Simulation summary

crystal  symmetry  method  magnetization M [μB per atom]
RuCoCuAl  P4mm  rev-vdW-DF2  0.37
CoSn4  I41/acd  r²SCAN  0.00
Pt2SnH2  I4/mmm  r²SCAN+rVV10  0.00
SrCa3Ni4(SO4)8  C2  r²SCAN+U  0.00